DFT results

cubic TaRu$_{2}$Zn (No. 225) by r2SCAN → unit cell volume (16 atoms) 231.7 Å³
InAsSe (Pnma) by r²SCAN+rVV10 → unit cell volume 321.2 Å³, number of formula units Z 4
triclinic SnGe$_{2}$Si$_{2}$C (No. 1) by r2SCAN → unit cell volume (Z = 2) 229.8 Å³, volume per atom 19.15 Å³
BaZn2SiGe (Imm2) by PET-MAD-S 1.6 (machine-learned potential) → unit cell volume (10 atoms) 211.2 Å³
monoclinic Ru$_{2}$WO$_{6}$ (No. 14) by r2SCAN → unit cell volume 375.5 Å³, number of formula units Z 4, volume per atom 10.43 Å³
Sn2NTe (Pmm2) by SevenNet-l3i5 (machine-learned potential) → unit cell volume 90.87 Å³, number of formula units Z 1
rhombohedral HfSi$_{3}$O$_{8}$ (No. 160) by SevenNet-l3i5 (machine-learned potential) → unit cell volume (hexagonal axes) 721.4 Å³, number of formula units Z 3, volume per atom 20.04 Å³
tetragonal Ba$_{3}$ZrHf$_{2}$O$_{9}$ (No. 123) by SevenNet-l3i5 (machine-learned potential) → unit cell volume 225.6 Å³, number of formula units Z 1, volume per atom 15.04 Å³
ZrPt2Se3Te3 (P3m1) by rev-vdW-DF2 → unit cell volume (Z = 1) 226.4 Å³
monoclinic Ba$_{2}$YGaO$_{5}$ (No. 14) by r2SCAN → unit cell volume 594.7 Å³, number of atoms in the cell 36
orthorhombic Ca$_{3}$ReN$_{3}$ (No. 63) by r2SCAN → unit cell volume (Z = 4) 441.6 Å³
cubic cesium auride (No. 225) by r2SCAN → unit cell volume 386.0 Å³, number of atoms in the cell 8